| formula | symmetry | theory | remark | result |
|---|---|---|---|---|
| CaLaCo2O6 | Fm-3m, #225 | DFT (PBEsol) | - | volume of the conventional unit cell (Z = 4) 419.3 Å³; volume per atom 10.48 Å³ |
| AuGaSe2 | P42/m | HSE06 hybrid DFT | - | volume of the conventional unit cell (Z = 2) 272.6 Å³; volume per atom 34.07 Å³ |
| GaN | R3m | GFN1-xTB (tight binding) | - | volume of the conventional unit cell (hexagonal axes) 387.9 Å³; number of atoms in the cell 30 |
| InN | F-43m | LAK | - | volume of the conventional unit cell (Z = 4) 129.5 Å³; volume per atom 16.19 Å³ |
| Sr2Mg2SiN4 | P-1, #2 | r2SCAN meta-GGA | - | volume of the conventional unit cell (Z = 2) 262.6 Å³ |
| orthorhombic SnSe | Pnma, #62 | DFT-LDA | - | volume of the conventional unit cell (Z = 4) 205.2 Å³; volume per atom 25.65 Å³ |
| alpha-V2O5 | - | DFT (PBE) | - | volume of the conventional unit cell 186.3 Å³; number of formula units Z 2 |
| Mg3Y2Lu2Co2 | P2/m, #10 | HSE06 hybrid DFT | - | volume of the conventional unit cell (9 atoms) 210.7 Å³; volume per atom 23.41 Å³ |
| alpha-NaCoO2 | - | DFT (PBE) | - | volume of the conventional unit cell (hexagonal axes) 116.2 Å³; number of atoms in the cell 12 |
| Tl2ThI4Br2 | C2/m | r2SCAN+rVV10 | - | volume of the conventional unit cell (Z = 2) 732.2 Å³; volume per atom 40.68 Å³ |
| AgAuCdO2 | C2/c | HSE06 hybrid DFT | - | volume of the conventional unit cell (Z = 4) 371.9 Å³; volume per atom 18.59 Å³ |
| antifluorite Rb2O | - | r2SCAN+rVV10 | - | volume of the conventional unit cell 299.6 Å³; number of formula units Z 4 |
| ScNbO4 | C2/m, #12 | r2SCAN meta-GGA | - | volume of the conventional unit cell (24 atoms) 328.8 Å³ |
| TiNiBe | Cmcm, #63 | r2SCAN meta-GGA | - | volume of the conventional unit cell (24 atoms) 275.0 Å³ |
| YSn3 | Amm2, #38 | r2SCAN meta-GGA | - | volume of the conventional unit cell 432.2 Å³; number of formula units Z 4 |
| Zr3NbN2 | Amm2 | PET-MAD-S 1.6 (machine-learned potential) | - | volume of the conventional unit cell (Z = 2) 185.1 Å³; volume per atom 15.42 Å³ |
| Lu3CuO6 | P-1, #2 | HSE12 | - | volume of the conventional unit cell 122.2 Å³; number of atoms in the cell 10 |
| NbPt2S5Se | P3m1 | GFN1-xTB (tight binding) | doubtful: it relaxed to a cell whose proportions differ from the given one's by over 8% | volume of the conventional unit cell 148.9 Å³; number of atoms in the cell 9 |
| TiCuNiGa | F-43m, #216 | AM05 | - | volume of the conventional unit cell 200.8 Å³; number of formula units Z 4; volume per atom 12.55 Å³ |
| Ni2Cu7 | Immm, #71 | PET-OMat-S (machine-learned potential) | - | volume of the conventional unit cell (Z = 2) 207.2 Å³ |
| L10 NiPt | P4/mmm, #123 | SevenNet-0 (machine-learned potential) | - | volume of the conventional unit cell 26.77 Å³; number of formula units Z 1; volume per atom 13.38 Å³ |
| HfZrCSe | P-6m2 | DFT-LDA | - | volume of the conventional unit cell 122.8 Å³; number of atoms in the cell 8; volume per atom 15.36 Å³ |
| Y6Al2CrN3 | C2/m, #12 | r2SCAN meta-GGA | not the ground state | volume of the conventional unit cell 485.0 Å³; number of atoms in the cell 24 |
| Sb3P5O14 | P-1, #2 | DFT (PBEsol) | - | volume of the conventional unit cell 350.0 Å³; number of formula units Z 1 |